With DFT (r2SCAN), we obtain for NiIr2Ge4 (space group C2/m) a volume of 17 Å³/atom.